First-principles data

Cs3KAg2P2 (space group Pm) by GGA-PBEsol -> volume of the unit cell 255.7 Å³, number of formula units Z 1
Ge3Te4 (space group P-3m1) by r2SCAN+rVV10 -> volume of the conventional unit cell (7 atoms) 200.4 Å³
niobium oxytrifluoride (NbOF3) (space group Aem2) by r2SCAN+rVV10 -> unit cell volume (Z = 4) 254.8 Å³
HfNi6Sn (space group P-6m2) by r²SCAN -> cell volume (Z = 1) 100.4 Å³, volume per atom 12.55 Å³
Zr2P2S (space group P-3m1) by r²SCAN -> cell volume (5 atoms) 98.35 Å³, volume per atom 19.67 Å³
CrMoN2 (space group R-3m) by PET-OMat-S (machine-learned potential) (remark: not the ground state) -> cell volume V (hexagonal axes, 12 atoms) 113.1 Å³
GeSi3 (space group Cm) by GGA-PBEsol -> unit cell volume 165.0 Å³, number of formula units Z 2
PbMoF6 (space group R-3) by r²SCAN (remark: doubtful: it relaxed to a cell whose proportions differ from the given one's by over 8%) -> volume of the conventional unit cell (hexagonal axes) 402.1 Å³, number of atoms in the cell 24
Cs3Er2Br3Cl6 (space group P-3m1) by r2SCAN+rVV10 -> cell volume (Z = 1) 463.7 Å³
mohite (dicopper tin trisulfide) by PBEsol+D3(BJ) -> unit cell volume 456.3 Å³, number of atoms in the cell 24
MoVS4 (space group P-6m2) by optB88-vdW -> unit cell volume (Z = 1) 108.2 Å³, volume per atom 18.03 Å³
CaNi2C (space group P6_422) by r²SCAN -> cell volume 151.4 Å³, number of formula units Z 3
SrCa3S4 (space group P4/mmm) by BEEF-vdW -> unit cell volume (8 atoms) 199.6 Å³
IrGe (space group R-3m) by r2SCAN+SOC -> volume of the conventional unit cell (hexagonal axes) 200.8 Å³, number of formula units Z 6
Ta7Cr6 (space group R-3m) by r²SCAN -> volume of the unit cell (hexagonal axes) 590.5 Å³, number of formula units Z 3
Mn10FeOs (space group P1) by HSE -> unit cell volume (Z = 1) 126.6 Å³
NaTl2InCl6 (space group P2_1/c) by r2SCAN+rVV10 -> cell volume 535.0 Å³, number of formula units Z 2
Li2BaSbP (space group I4mm) by PET-OMat-S (machine-learned potential) -> unit cell volume (10 atoms) 239.3 Å³
ScZrAsTe3 (space group Pmmm) by r²SCAN -> cell volume 309.6 Å³, number of atoms in the cell 12
GaAl2As2Sb (space group P3m1) by PET-MAD-S 1.6 (machine-learned potential) -> unit cell volume 150.0 Å³, number of atoms in the cell 6
CaAl2TaS6 (space group P-1) by r²SCAN -> volume of the conventional unit cell (20 atoms) 425.2 Å³
SrCaMnAlO5 (space group Cm) by r2SCAN+U+rVV10 -> volume of the conventional unit cell (36 atoms) 447.5 Å³
Hf2RuSi2 (space group Immm) by r²SCAN -> volume of the conventional unit cell 162.1 Å³, number of atoms in the cell 10
SrSi(BO3)2 (space group Ibam) by r²SCAN -> cell volume V (Z = 4) 492.0 Å³